Calculated properties

trigonal TlLu(SeO$_3$)$_2$ (P-3m1) was studied in r2SCAN, where its unit cell volume equals 210.5 Å³ and its number of atoms in the cell equals 10. Within LDA, MnHgSSe (R3m) (remark: not the ground state) is found to have a unit cell volume (hexagonal axes) of 285.6 Å³, a number of formula units Z of 3 and a volume per atom of 23.80 Å³. Within PBEsol, rhombohedral Mg$_2$BO$_3$F (R-3c) is found to have a unit cell volume (hexagonal axes) of 670.7 Å³ and a number of formula units Z of 6. Within HSE06+D3(BJ), tetragonal TaNbS (P4mm) is found to have a unit cell volume (6 atoms) of 94.69 Å³.